## SnGeSe2 in Pmn21
r²SCAN+rVV10 results
unit-cell volume: 202.7 Å³
number of formula units Z: 2

## BaPd3O4 in Pm-3n
r²SCAN results
unit-cell volume: 213.1 Å³
number of formula units Z: 2

## NdTe2 (neodymium telluride) in #129
vdW-DF-cx results
unit-cell volume (Z = 2): 179.6 Å³

## CaC2O2N2 in R3c
HSE results
unit-cell volume (hexagonal axes): 1409 Å³
number of atoms in the cell: 126
volume per atom: 11.18 Å³

## 3R-MoSe2 in #160
r²SCAN+rVV10 results
unit-cell volume (hexagonal axes, 9 atoms): 186.3 Å³

## CsBMo2O8 in #164
SevenNet-l3i5 (machine-learned potential) results
unit-cell volume: 210.9 Å³
number of formula units Z: 1
volume per atom: 17.58 Å³

## Mg2NbN3 (magnesium niobium nitride) in #63
PET-MAD-S 1.6 (machine-learned potential) results
unit-cell volume: 294.9 Å³
number of atoms in the cell: 24

## bunsenite (NiO)
PBE+U results
remark: not the ground state
unit-cell volume (8 atoms): 76.71 Å³
volume per atom: 9.588 Å³